DFT results

rhombohedral PtCaSr3O6 (space group R-3c, #167), at T = 300 K by r2SCAN meta-GGA => median free path (heat carriers) 26 nm, median speed (heat carriers) 2.9 km/s, median lifetime (heat carriers) 7.6 ps
monoclinic Ho2Na2B2TeO10 (space group P21/c, #14), at T = 300 K by r2SCAN meta-GGA => median free path (heat carriers) 32 nm, median speed (heat carriers) 2.8 km/s, median lifetime (heat carriers) 10 ps
BiSbTe (space group Pnma), at 300 K by r2SCAN+rVV10 => median free path (heat carriers) 13 nm, median speed (heat carriers) 1.2 km/s, median lifetime (heat carriers) 12 ps
cubic Ba4O3 (space group P-43m, #215), at T = 300 K by r2SCAN+rVV10 => median free path (heat carriers) 44 nm, median speed (heat carriers) 1.7 km/s, median lifetime (heat carriers) 25 ps